According to r2SCAN (on a learned potential's structures, which DFT didn't relax again where its forces were small, with any size correction from that potential's own relaxations), hexagonal Pr$_{2}$O$_{3}$ has a migration barrier E$_{m}$ for 3D O diffusion by the vacancy mechanism of 0.94 eV.